First-principles data

compound & symmetry & case & theory & remark & result & measured \\
\hline
monoclinic Cd2 Cu4 Ge2 S1 Se1 Te6 & Cm, #8 & +3% biaxial strain in the (001) plane, other dimensions held & HSE06 & - & calculated minimum direct energy gap 0.625 eV; strain energy 17.54 meV/atom; average in-plane stress (σ$_{xx}$ + σ$_{yy}$)/2 (tensile > 0) 3.233 GPa & - \\
cubic ordered Ga$_{0.875}$Al$_{0.125}$As & F$\bar{4}$3m, #216 & As vacancy (V$_{As}$), site 16e at 0.88 0.88 0.88 & DD-RSH-CAM & further charges may be stable & (3+/1+) level relative to the valence band maximum 0.16 eV; (3+/1+) level's depth below the conduction band minimum 1.48 eV; (1+/1-) level relative to the valence band maximum 0.92 eV; (1+/1-) level's depth below the conduction band minimum 0.72 eV; (1-/3-) level relative to the valence band maximum 1.53 eV; (1-/3-) level's depth below the conduction band minimum 0.11 eV & - \\
orthorhombic Ag5 Sn1 Y6 & Immm, #71 & - & r²SCAN & - & 44 component of the elastic stiffness tensor in Voigt notation 34.4 GPa; 55 component of the elastic stiffness tensor in Voigt notation 17.7 GPa; 66 component of the elastic stiffness tensor in Voigt notation 38.1 GPa & - \\
monoclinic Ge1 Ir2 Te3 & P2$_1$, #4 & - & r2SCAN+rVV10 & - & mass density 11.04 g/cm3; energy above the convex hull of competing phases 26 meV/atom; cohesive energy 4.83 eV atom⁻¹ & - \\
trigonal Ga2 Mg2 S5 & P$\bar{3}$m1, #164 & freestanding sheet, 2 layers & HSE06+D3 & - & energy of cleavage 0.2 J/m^2 & - \\
tetragonal Ni1 Pt1 Zr4 & I422, #97 & - & r²SCAN & - & plasma frequency ω$_p$ 2.71 eV; root mean square (RMS) electron velocity on the Fermi surface 2.30 ×10⁵ m/s; product of electrical resistivity ρ and carrier mean free path λ 17.1 ×10⁻¹⁶ Ω m²; minimum plasma frequency 2.65 eV; largest principal value of ω$_p$ 2.83 eV; ρλ along the most favorable axis 16.5 ×10⁻¹⁶ Ω m² & - \\
orthorhombic GeS & - & - & r2SCAN+rVV10 shifted to the HSE06 gap & - & calculated absorption edge offset above E$_g$ 0.68 eV; energy at which direct absorption first reaches 10 per micrometre 2.49 eV; α at 589 nm (direct transitions only) 0.38 per μm; ideal solar cell efficiency for a 0.5 μm thick absorber with direct absorption only 14.8 % & - \\
trigonal Ag1 Ba6 Pd2 & P$\bar{3}$1m, #162 & (10$\bar{1}$1) facet, Ba-terminated, with Ba and Pd beneath & r²SCAN & - & electron work function 2.3 eV & - \\
orthorhombic Al1 Ge1 Ni4 & Pmc2$_1$, #26 & - & r²SCAN & - & density of states N(E) averaged over approximately E$_F$ ± 0.4 eV 0.510 states/eV per atom & - \\
trigonal In2 Se3 & P$\bar{3}$m1, #164 & n-type conduction & r2SCAN+SOC & The undoped crystal's own electrons and holes change the coefficient by 10 μV/K or more up to 10¹⁸ per cm³ at 300 K, up to 10¹⁹ at 600 K and up to 10²⁰ at 900 K, and the second set's often at heavier doping and lower temperature too. Those values hang on the gap, and on giving electrons and holes the same relaxation time. r2SCAN usually makes a gap too narrow. HSE06 gives these bands a gap of 0.60 eV & thermoelectric power at 900 K and a carrier density of 1e+18 cm⁻³ -93 uV/K; thermoelectric power at 900 K and a carrier density of 1e+19 cm⁻³ -112 uV/K; thermoelectric power at 900 K and a carrier density of 1e+20 cm⁻³ -159 uV/K; thermoelectric power at 900 K and a carrier density of 1e+21 cm⁻³ -60 uV/K & - \\
alpha-Sn & - & - & r2SCAN+rVV10 & - & elastic constant C$_{33}$ 68.8 GPa; elastic constant C$_{44}$ 33.0 GPa; elastic constant C$_{66}$ 33.0 GPa & C44 36.2 GPa (gray tin) \\
trigonal S3 Se1 V1 W1 & P3m1, #156 & - & LDA & doubtful: it includes the strain energy of another functional's geometry & ΔH$_f$ -0.9 eV atom⁻¹ & - \\
CaMgAl & Pmmn & - & r²SCAN & - & σ$_{abs}$/V for a small spherical nanoparticle in water at λ = 400–700 nm 22 μm²/μm³; σ$_{abs}$/V for a small spherical nanoparticle in water at λ = 700–1350 nm 3.9 μm²/μm³ & - \\
Cu2CdGeS4 & I-42m & - & r2SCAN+SOC & The undoped crystal's own electrons and holes change the coefficient by 10 μV/K or more up to 10¹⁹ per cm³ at 900 K, and the second set's often at heavier doping and lower temperature too. Those values hang on the gap, and on giving electrons and holes the same relaxation time. r2SCAN usually makes a gap too narrow. HSE06 gives these bands a gap of 1.60 eV & electrical conductivity per relaxation time σ/τ of the undoped material at 600 K 0.0042 ×10¹⁸ per Ω m s; electrical conductivity per relaxation time σ/τ of the undoped material at 900 K 0.088 ×10¹⁸ per Ω m s & - \\
monoclinic In2 Te5 & C2/m, #12 & (20$\bar{1}$) facet, Te-terminated, with Te and In beneath & r2SCAN+rVV10 & - & outward displacement of the outermost Te atoms relative to the slab centre 0.00 Å & - \\
rhombohedral Mo2 Ta1 Ti2 & R$\bar{3}$m, #166 & (01$\bar{1}$5) facet & r²SCAN & - & electron work function 4.6 eV & - \\
LaOCl(001) [P4/nmm]/RuAl(100) [Pm$\bar{3}$m] & - & - & r2SCAN+rVV10 & this method missed its lab check & film material's bulk static relative permittivity normal to the interface 10.5; optical dielectric constant of the film's bulk crystal along the film normal 3.95 & - \\
monoclinic Ag1 Na2 O4 Pd1 & P2/m, #10 & - & HSE06 & - & calculated direct band gap 1.94 eV & - \\
TiB$_2$(0001) [P6/mmm]/Ta$_3$N$_5$(001) [Cmcm] & - & - & r2SCAN+rVV10 & - & shortest nearest-neighbour distance across the interface 1.98 Å; interfacial dipole 1.73 eV & - \\
tetragonal Al1 Cr1 Ni14 & P4/mmm, #123 & - & r²SCAN & - & Fermi-level DOS projected onto Cr 3d orbitals (per eV per Cr atom) 0.87; Fermi-level DOS projected onto Ni 3d orbitals (per eV per Ni atom) 0.94; Fermi-level DOS projected onto Al 3p orbitals (per eV per Al atom) 0.18 & - \\
tetragonal Ag2 Sc1 Y3 & P4/mmm, #123 & (101) facet, 17.0 Å film & mBEEF & - & electron work function 3.4 eV & - \\
tetragonal Ba3 Cl2 Er2 O5 & I4/mmm, #139 & - & r²SCAN & - & V/N 20 Å³/atom & - \\
monoclinic Ga2 O5 Pd1 & C2/m, #12 & - & r²SCAN & - & V/N 12 Å³/atom & - \\
cubic Te1 Zn1 & F$\bar{4}$3m, #216 & - & vdW-DF-cx & - & TO(Γ) frequency 179 cm-1 & zone-centre TO phonon 177 cm⁻¹ (sphalerite) \\
monoclinic Bi3 Ca3 Pd1 & C2/m, #12 & - & r2SCAN+rVV10 & - & plasma frequency ω$_p$ 2.67 eV; root mean square (RMS) electron velocity on the Fermi surface 4.65 ×10⁵ m/s; product of electrical resistivity ρ and carrier mean free path λ 33.9 ×10⁻¹⁶ Ω m²; minimum plasma frequency 1.55 eV; largest principal value of ω$_p$ 3.19 eV; ρλ along the most favorable axis 24.7 ×10⁻¹⁶ Ω m² & - \\
trigonal B1 O5 P1 Sr1 & P3$_1$21, #152 & at 300 K & r²SCAN & - & percentage ratio of third-order to harmonic forces under classical thermal sampling 13; four-phonon share of heat-carrying phonon scattering in per cent 21; percentage of lattice thermal conductivity from wave-like tunnelling 30 & - \\
MgMoN2 & P63/mmc & N on Mo's site & r2SCAN with HSE06 band edges & - & zero-phonon line (ZPL) for hole capture at q = -2 0.95 eV; relaxation energy for hole capture in charge state -2 0.15 eV; mean phonon energy ħω for hole capture at q = -2 77 meV; lower limit of the Huang-Rhys parameter for hole capture at q = -2 1.9; classical barrier ΔE$_b$ for non-radiative hole capture in the -2 charge state 1.08 eV; luminescence peak if a centre of charge -2 captures a hole radiatively 0.80 eV & - \\
HfZrO4 & Pc & Ti on Hf's site next to interstitial H, an ordered alloy & HSE06 & - & (2+/1+) level relative to the valence band maximum 0.53 eV; (2+/1+) level's depth below the conduction band minimum 5.05 eV; (1+/0) level relative to the valence band maximum 3.35 eV; (1+/0) level's depth below the conduction band minimum 2.24 eV; (0/2-) level relative to the valence band maximum 4.25 eV; (0/2-) level's depth below the conduction band minimum 1.33 eV & - \\
Cr$_3$Si/Si(001) interface, with interfacial Au & - & - & r²SCAN & - & interface energy 1.68 J/m^2 & - \\
trigonal ordered Al$_{0.5}$Ga$_{0.5}$N & P3m1, #156 & +2.4% uniaxial strain along [11-20], other dimensions held & PBEsol & - & directionally averaged hole effective mass (harmonic mean) 0.592 m0; strain energy 7.066 meV/atom; axial stress under uniaxial loading (tensile positive) 8.653 GPa & - \\
Hf2Pd2AlBi & I-42d & - & r2SCAN shifted to the HSE06 gap+SOC & - & calculated absorption edge offset above E$_g$ 0.47 eV; energy at which direct absorption first reaches 10 per micrometre 1.39 eV; α at 589 nm (direct transitions only) 44 per μm; ideal solar cell efficiency for a 0.5 μm thick absorber with direct absorption only 12.2 % & - \\
tetragonal Fe4 Si6 Y1 & I$\bar{4}$2m, #121 & - & r²SCAN & - & EFG V$_{zz}$ (Y) 11.3 ×10²¹ V/m²; η of the EFG at Y 0.11; EFG V$_{zz}$ (Fe) 4.49 ×10²¹ V/m²; η of the EFG at Fe 0.46 & - \\